According to r²SCAN, rocksalt tin arsenide has a ΔHf of -0.05 eV atom⁻¹.
At the r²SCAN with HSE06 band edges level, a scandium-on-tungsten antisite in WSc6O12 [R-3, no. 148] shows a number of unpaired electrons per defect of charge +1 of 0.00, a number of unpaired electrons per defect of charge 0 of 1, a number of unpaired electrons per defect of charge -1 of 0.00 and a number of unpaired electrons per defect of charge -3 of 0.00.